Pb3Cd5S8 [P3m1] by PET-OMat-S (machine-learned potential) (remark: without LO-TO splitting) -> top optical phonon 274 cm⁻¹
Mg2ZnN2 [I4/mmm] by r2SCAN (remark: without LO-TO splitting) -> top optical phonon 738 cm⁻¹
SnPbGe3Si3 [Pm], biaxially strained by -0.8% in the (001) plane by r2SCAN (remark: without LO-TO splitting) -> top optical phonon 370 cm⁻¹
AlAsO3 [R-3] by r²SCAN+rVV10 (remark: without LO-TO splitting) -> top optical phonon 810 cm⁻¹
HgGeTeO6 [P312] by SevenNet-l3i5 (machine-learned potential) (remark: without LO-TO splitting) -> top optical phonon 665 cm⁻¹
Ca3In2O6 [Pmc21] by r2SCAN (remark: without LO-TO splitting) -> top optical phonon 619 cm⁻¹
NaLiTeO4 [I-4] by PBEsol (remark: without LO-TO splitting) -> top optical phonon 769 cm⁻¹
PbSi4C5 [P3m1] by PBEsol (remark: without LO-TO splitting) -> top optical phonon 916 cm⁻¹
Al2BP2As [I-4m2], uniaxial [100] strain of -1% by r2SCAN (remark: without LO-TO splitting) -> top optical phonon 642 cm⁻¹
CuC4N2H4Cl2 [C2/m], at 6 GPa by MACE-MPA-0+D3(BJ) (machine-learned potential) (remark: without LO-TO splitting) -> top optical phonon 3190 cm⁻¹
Si4Ge3Sn [Cm], -1% biaxial strain in the (001) plane by PET-OMAD-S (machine-learned potential) (remark: without LO-TO splitting) -> top optical phonon 484 cm⁻¹
Co5Pd [P-3m1], at 10 GPa by CHGNet 0.3.0 (machine-learned potential) (remark: without LO-TO splitting) -> top optical phonon 270 cm⁻¹
SrIrPdGa2 [P4/nmm] by PBEsol (remark: without LO-TO splitting) -> top optical phonon 223 cm⁻¹
RuPtP [F-43m] by HSE06 (remark: without LO-TO splitting) -> top optical phonon 326 cm⁻¹
ZnPtSb [F-43m] by PET-MAD-S 1.6 (machine-learned potential) (remark: without LO-TO splitting) -> top optical phonon 151 cm⁻¹
LiCd2InS4 [I-42m] by SevenNet-0 (machine-learned potential) (remark: without LO-TO splitting) -> top optical phonon 290 cm⁻¹
MgMn3F8 [Pm-3m] by r²SCAN+U (remark: has imaginary modes; without LO-TO splitting) -> top optical phonon 452 cm⁻¹
ordered Hg0.8Zn0.2Se0.4Te0.6 [Imm2], +3% [001]/[010] shear strain by PET-OMAD-S (machine-learned potential) (remark: without LO-TO splitting) -> top optical phonon 183 cm⁻¹
LiCuSc2S4 [I-42m], at the lattice parameters of LiCuSc2Se4 by HSE06 (remark: without LO-TO splitting) -> top optical phonon 308 cm⁻¹
Zr2CN4 [P-3m1] by PBEsol (remark: without LO-TO splitting) -> top optical phonon 2115 cm⁻¹
YCu2F8 [I422] by r2SCAN (remark: has imaginary modes; without LO-TO splitting) -> top optical phonon 567 cm⁻¹
MnPd5P [P4/mmm], on the lattice of MnNi5P by PBEsol (remark: without LO-TO splitting) -> top optical phonon 554 cm⁻¹
Hf3TaP4 [P3m1] by PBEsol (remark: without LO-TO splitting) -> top optical phonon 417 cm⁻¹
V2C [R-3m], at the lattice parameters of Mo2C by GAM (remark: without LO-TO splitting) -> top optical phonon 602 cm⁻¹